| crystal | space group | theory | result |
|---|---|---|---|
| Ga6NP4As | P3m1 | r2SCAN | volume of the unit cell (Z = 1) 229.7 Å³ |
| HoCrB4 | Pbam | r2SCAN | volume of the unit cell 233.0 Å³; number of atoms in the cell 24 |